We ran r2SCAN+rVV10 with HSE06 band edges on Pm-3m CsCl(110) on Pnma SrZnO2(001) and found that its valence band discontinuity ΔEv (positive if higher in CsCl) is -1.59 eV and its conduction band discontinuity ΔEc (positive if higher in CsCl) is 1.15 eV.

When R-3m RbLuSe2(0001) on Cmcm BaPdS2(010) is calculated with r2SCAN+rVV10 with HSE06 band edges, the valence band discontinuity ΔEv (positive if higher in RbLuSe2) is 0.86 eV and the conduction band discontinuity ΔEc (positive if higher in RbLuSe2) is 2.31 eV.

We ran r2SCAN+rVV10 with HSE06 band edges on Pnnm InS (100) on a Pm-3m LaAlO3 (110) substrate and found that its valence band discontinuity ΔEv (positive if higher in InS) is 0.41 eV and its conduction band discontinuity ΔEc (positive if higher in InS) is -2.57 eV.

When Pm-3m KHgF3(110) on F-43m GaAs(110) is calculated with r2SCAN+rVV10 with HSE06 band edges, the valence band discontinuity ΔEv (positive if higher in KHgF3) is -2.02 eV and the conduction band discontinuity ΔEc (positive if higher in KHgF3) is -1.16 eV.

When Fm-3m SrTe (100) on a Fm-3m Mg2Sn (110) substrate, fit 2 is calculated with r2SCAN+rVV10 with HSE06 band edges, the valence band discontinuity ΔEv (positive if higher in SrTe) is -1.44 eV and the conduction band discontinuity ΔEc (positive if higher in SrTe) is 0.714 eV.

We ran r2SCAN+rVV10 with HSE06 band edges on P4/nmm PrSF(001) on F-43m CdSe(100) (remark: 4f levels left out) and found that its valence band discontinuity ΔEv (positive if higher in PrSF) is -1.62 eV and its conduction band discontinuity ΔEc (positive if higher in PrSF) is -0.936 eV.

We ran r2SCAN+rVV10 with HSE06 band edges on P-3m1 La2O3 (0001) on a Pm-3m SrTiO3 (100) substrate and found that its valence band discontinuity ΔEv (positive if higher in La2O3) is 0.156 eV and its conduction band discontinuity ΔEc (positive if higher in La2O3) is 2.09 eV.

We ran r2SCAN+rVV10 with HSE06 band edges on F-43m SiC(110) on Ia-3d Y3Al5O12(110) and found that its valence band discontinuity ΔEv (positive if higher in SiC) is 1.75 eV and its conduction band discontinuity ΔEc (positive if higher in SiC) is -2.27 eV.

When Pnma LaYO3 (001) on a F-43m AlSb (110) substrate is calculated with r2SCAN+rVV10 with HSE06 band edges, the valence band discontinuity ΔEv (positive if higher in LaYO3) is -2.90 eV and the conduction band discontinuity ΔEc (positive if higher in LaYO3) is 1.90 eV.

When P-4m2 Si3Ge (112) [diamond structure (110)] on a Fm-3m BaS (100) substrate is calculated with r2SCAN+rVV10 with HSE06 band edges, the valence band discontinuity ΔEv (positive if higher in Si3Ge) is 2.23 eV and the conduction band discontinuity ΔEc (positive if higher in Si3Ge) is -0.01 eV.

We ran r2SCAN+rVV10 with dielectric-dependent hybrid r2SCAN band edges on I-42d MgSiAs2 (001) on a F-43m InP (100) substrate, fit 2 (remark: not checked against measurements) and found that its valence band discontinuity ΔEv (positive if higher in MgSiAs2) is 0.05 eV and its conduction band discontinuity ΔEc (positive if higher in MgSiAs2) is 0.49 eV.

When P-4m2 InGaAs2 (100) [zincblende (110)] on an I4_1/amd ThCl4 (101) substrate is calculated with r2SCAN+rVV10 with HSE06 band edges, the valence band discontinuity ΔEv (positive if higher in InGaAs2) is 3.01 eV and the conduction band discontinuity ΔEc (positive if higher in InGaAs2) is -1.51 eV.

When Pbcm TlF (100) on a R-3m Sb2Te3 (0001) substrate is calculated with r2SCAN+rVV10 with HSE06 band edges, the valence band discontinuity ΔEv (positive if higher in TlF) is -1.34 eV and the conduction band discontinuity ΔEc (positive if higher in TlF) is 1.94 eV.

When P2_1/c La2SiO5 (010) on a P2_1/c HfO2 (11-1) substrate is calculated with r2SCAN+rVV10 with HSE06 band edges, the valence band discontinuity ΔEv (positive if higher in La2SiO5) is -0.16 eV and the conduction band discontinuity ΔEc (positive if higher in La2SiO5) is 0.41 eV.

When P2_1/m PbTi3O7 (001) on a P6_3/mmc Al5C3N (0001) substrate is calculated with r2SCAN+rVV10 with HSE06 band edges, the valence band discontinuity ΔEv (positive if higher in PbTi3O7) is -1.54 eV and the conduction band discontinuity ΔEc (positive if higher in PbTi3O7) is -0.55 eV.

We ran r2SCAN+rVV10 with HSE06 band edges on P6_3/mmc MoSe2 (0001) on a Fm-3m SrF2 (110) substrate and found that its valence band discontinuity ΔEv (positive if higher in MoSe2) is 3.31 eV and its conduction band discontinuity ΔEc (positive if higher in MoSe2) is -4.36 eV.

When P2_1/m HfS3 (001) on a P6_3mc CdBr2 (0001) substrate is calculated with r2SCAN+rVV10 with HSE06 band edges, the valence band discontinuity ΔEv (positive if higher in HfS3) is 1.42 eV and the conduction band discontinuity ΔEc (positive if higher in HfS3) is -0.534 eV.

When I-4 ZnIn2Se4 (001) on a Fd-3m Si (100) substrate, fit 3 is calculated with r2SCAN+rVV10 with HSE06 band edges, the valence band discontinuity ΔEv (positive if higher in ZnIn2Se4) is -0.798 eV and the conduction band discontinuity ΔEc (positive if higher in ZnIn2Se4) is -0.0979 eV.

When P42/nmc HfO2(001) on R-3c AlF3(01-12) is calculated with r2SCAN+rVV10 with HSE06 band edges, the valence band discontinuity ΔEv (positive if higher in HfO2) is 2.97 eV and the conduction band discontinuity ΔEc (positive if higher in HfO2) is -1.47 eV.

We ran r2SCAN+rVV10 with HSE06 band edges on F-43m GaN (111)A on a P-3m1 SnS2 (0001) substrate and found that its valence band discontinuity ΔEv (positive if higher in GaN) is -0.741 eV and its conduction band discontinuity ΔEc (positive if higher in GaN) is -0.0207 eV.

We ran r2SCAN+rVV10 with HSE06 band edges on P-3m1 HfS2 (0001) on a R-3 BaSnF6 (11-20) substrate and found that its valence band discontinuity ΔEv (positive if higher in HfS2) is 4.11 eV and its conduction band discontinuity ΔEc (positive if higher in HfS2) is -1.80 eV.

We ran r2SCAN+rVV10 with HSE06 band edges on Fm-3m Mg2Si (110) on a P2_12_12_1 Ag2SiO3 (011) substrate and found that its valence band discontinuity ΔEv (positive if higher in Mg2Si) is 1.67 eV and its conduction band discontinuity ΔEc (positive if higher in Mg2Si) is 0.18 eV.

When Fd-3m Gd2Sn2O7 (110) on a Pna2_1 LiB3O5 (100) substrate is calculated with r2SCAN+rVV10 with HSE06 band edges (remark: 4f levels left out), the valence band discontinuity ΔEv (positive if higher in Gd2Sn2O7) is 0.56 eV and the conduction band discontinuity ΔEc (positive if higher in Gd2Sn2O7) is -3.30 eV.

We ran r2SCAN+rVV10 with HSE06 band edges on P-3m1 Pr2O2Se (0001) on a Cmcm Ta3N5 (001) substrate (remark: 4f levels left out) and found that its valence band discontinuity ΔEv (positive if higher in Pr2O2Se) is 0.203 eV and its conduction band discontinuity ΔEc (positive if higher in Pr2O2Se) is 0.971 eV.